Computed values

Cu9SbAs2S12 (space group I-42m) | GW (G₀W₀@HSE06) | renormalisation factor Z at the valence-band maximum: 0.72 | renormalisation factor Z at the conduction-band minimum: 0.75
stillwellite-type LaSiBO₅ (space group P3₁, No. 144) | GW (G₀W₀@r2SCAN) | renormalisation factor Z at the valence-band maximum: 0.81 | renormalisation factor Z at the conduction-band minimum: 0.85
CuHg₂GaTe₄ (space group I4̄2m, No. 121) | GW (G₀W₀@HSE06) | renormalisation factor Z at the valence-band maximum: 0.75 | renormalisation factor Z at the conduction-band minimum: 0.77